First-principles data

## HgZn₃S₄ (space group P4̄3m), hole-type charge carriers
HSE06 + spin-orbit coupling results
Seebeck coefficient at 300 K (doping 1e+18 per cm³): 582 μV/K
Seebeck coefficient at 300 K (doping 1e+19 per cm³): 386 μV/K
Seebeck coefficient at 300 K (doping 1e+20 per cm³): 205 μV/K
Seebeck coefficient at 300 K (doping 1e+21 per cm³): 72 μV/K

## beta-bismuth arsenate, hole-type charge carriers
HSE06 + spin-orbit coupling results
Seebeck coefficient at 300 K (doping 1e+18 per cm³): 633 μV/K
Seebeck coefficient at 300 K (doping 1e+19 per cm³): 436 μV/K
Seebeck coefficient at 300 K (doping 1e+20 per cm³): 244 μV/K
Seebeck coefficient at 300 K (doping 1e+21 per cm³): 90 μV/K

## Na5Zr2F13 (space group C2/m), electrons
r2SCAN + spin-orbit coupling results
remark: The electrons are so heavy that they may hop rather than move in bands, which the calculation assumes
Seebeck coefficient at 300 K (doping 1e+18 per cm³): -724 μV/K
Seebeck coefficient at 300 K (doping 1e+19 per cm³): -526 μV/K
Seebeck coefficient at 300 K (doping 1e+20 per cm³): -329 μV/K
Seebeck coefficient at 300 K (doping 1e+21 per cm³): -137 μV/K

## Ge₄SiS₆ (space group Cc), electrons in the conduction band
HSE06 + spin-orbit coupling results
Seebeck coefficient at 300 K (doping 1e+18 per cm³): -575 μV/K
Seebeck coefficient at 300 K (doping 1e+19 per cm³): -377 μV/K
Seebeck coefficient at 300 K (doping 1e+20 per cm³): -184 μV/K
Seebeck coefficient at 300 K (doping 1e+21 per cm³): -51 μV/K

## TiP-type HfAs, hole-type charge carriers
HSE06 + spin-orbit coupling results
Seebeck coefficient at 300 K (doping 1e+18 per cm³): -21 μV/K
Seebeck coefficient at 300 K (doping 1e+19 per cm³): -21 μV/K
Seebeck coefficient at 300 K (doping 1e+20 per cm³): -21 μV/K
Seebeck coefficient at 300 K (doping 1e+21 per cm³): 3 μV/K

## anti-CdCl2-type cesium oxide (space group R3̄m), hole-type charge carriers
r2SCAN + spin-orbit coupling results
Seebeck coefficient at 300 K (doping 1e+18 per cm³): 714 μV/K
Seebeck coefficient at 300 K (doping 1e+19 per cm³): 516 μV/K
Seebeck coefficient at 300 K (doping 1e+20 per cm³): 322 μV/K
Seebeck coefficient at 300 K (doping 1e+21 per cm³): 152 μV/K

## Y₃AlC₃ (space group Pmma), electrons in the conduction band
HSE06 + spin-orbit coupling results
Seebeck coefficient at 300 K (doping 1e+18 per cm³): 0 μV/K
Seebeck coefficient at 300 K (doping 1e+19 per cm³): 0 μV/K

## yttrium tantalate (space group P2₁/c), electrons in the conduction band
r2SCAN + spin-orbit coupling results
Seebeck coefficient at 300 K (doping 1e+18 per cm³): -535 μV/K
Seebeck coefficient at 300 K (doping 1e+19 per cm³): -339 μV/K
Seebeck coefficient at 300 K (doping 1e+20 per cm³): -161 μV/K
Seebeck coefficient at 300 K (doping 1e+21 per cm³): -30 μV/K